DFT results

## ZrCoSi in Pnma, (101) surface
RPBE results
adsorption energy of N by RPBE: -1.35 eV